Simulation summary

orthorhombic Sr3Au2Ga3 (Cmcm) was studied in r²SCAN, where its average atomic basin volume of strontium from Bader analysis equals 20.8 Å^3, its average atomic basin volume of gold from Bader analysis equals 33.4 Å^3 and its average atomic basin volume of gallium from Bader analysis equals 28.8 Å^3.
Mg2CuAu4In (R-3m) was studied in r²SCAN, where its average atomic basin volume of magnesium from Bader analysis equals 5.5 Å^3, its average atomic basin volume of copper from Bader analysis equals 12.3 Å^3, its average atomic basin volume of gold from Bader analysis equals 24.3 Å^3 and its average atomic basin volume of indium from Bader analysis equals 17.3 Å^3.
monoclinic Co5SbO8 (C2/c) was studied in r2SCAN+U, where its average atomic basin volume of cobalt from Bader analysis equals 9.7 Å^3, its average atomic basin volume of antimony from Bader analysis equals 8.8 Å^3 and its average atomic basin volume of oxygen from Bader analysis equals 12.2 Å^3.
Within r²SCAN, monoclinic MgZnGa (C2/m) is found to have an average atomic basin volume of magnesium from Bader analysis of 6.7 Å^3, an average atomic basin volume of zinc from Bader analysis of 21.2 Å^3 and an average atomic basin volume of gallium from Bader analysis of 24.4 Å^3.
tetragonal Sc2Co5AlB2 (P4/mbm) was studied in r²SCAN, where its average atomic basin volume of scandium from Bader analysis equals 9.4 Å^3, its average atomic basin volume of cobalt from Bader analysis equals 13.7 Å^3, its average atomic basin volume of aluminum from Bader analysis equals 7.0 Å^3 and its average atomic basin volume of boron from Bader analysis equals 8.2 Å^3.
Within r²SCAN, hexagonal Ta2Fe3Ge (P6_3/mmc) is found to have an average atomic basin volume of tantalum from Bader analysis of 15.0 Å^3, an average atomic basin volume of iron from Bader analysis of 12.2 Å^3 and an average atomic basin volume of germanium from Bader analysis of 15.3 Å^3.
Within r²SCAN, monoclinic YAu5 (Cm) is found to have an average atomic basin volume of yttrium from Bader analysis of 15.0 Å^3 and an average atomic basin volume of gold from Bader analysis of 20.3 Å^3.
Within r2SCAN+U+rVV10, monoclinic K2MnBr4 (P2_1/m) is found to have an average atomic basin volume of potassium from Bader analysis of 22.2 Å^3, an average atomic basin volume of manganese from Bader analysis of 14.6 Å^3 and an average atomic basin volume of bromine from Bader analysis of 43.2 Å^3.
tetragonal HfMoAl6 (P4/mmm) was studied in r²SCAN, where its average atomic basin volume of hafnium from Bader analysis equals 16.6 Å^3, its average atomic basin volume of molybdenum from Bader analysis equals 26.2 Å^3 and its average atomic basin volume of aluminum from Bader analysis equals 14.0 Å^3.
orthorhombic CeNi (Cmcm) was studied in r²SCAN, where its average atomic basin volume of cerium from Bader analysis equals 21.9 Å^3 and its average atomic basin volume of nickel from Bader analysis equals 19.1 Å^3.
trigonal Sn4SbTe7 (P-3m1) was studied in r2SCAN+rVV10, where its average atomic basin volume of tin from Bader analysis equals 24.2 Å^3, its average atomic basin volume of antimony from Bader analysis equals 25.6 Å^3 and its average atomic basin volume of tellurium from Bader analysis equals 37.5 Å^3.
Within r²SCAN, orthorhombic YSc2Cu4Si4 (Immm) is found to have an average atomic basin volume of yttrium from Bader analysis of 14.8 Å^3, an average atomic basin volume of scandium from Bader analysis of 10.8 Å^3, an average atomic basin volume of copper from Bader analysis of 14.2 Å^3 and an average atomic basin volume of silicon from Bader analysis of 19.2 Å^3.